Task: estimate the r²SCAN result for ordered ScMg0.75Zn0.25 (space group P4/mmm, #123).
Answer: magnon bandwidth 212 meV